First-principles data

Calculations on tetragonal La3Ta2N6 (I4/mmm) with HSE06 yield a density of states within about 0.4 eV of the Fermi energy of 0.148 states/eV per atom. Calculations on hydrogen incorporated on the oxygen sublattice (H_O) in pyrite IrO2 (1 in 16) with HSE06 yield a density of states within about 0.4 eV of the Fermi energy of 0.460 states/eV per atom. With r2SCAN+SOC, we obtain for monoclinic W3Mo (C2/m) a density of states within about 0.4 eV of the Fermi energy of 0.443 states/eV per atom. With LDA, we obtain for zinc incorporated on the gold sublattice (Zn_Au) (11-fold site) in rhombohedral Au2CuSn (R3m) (12.5% Zn) a density of states within about 0.4 eV of the Fermi energy of 0.337 states/eV per atom.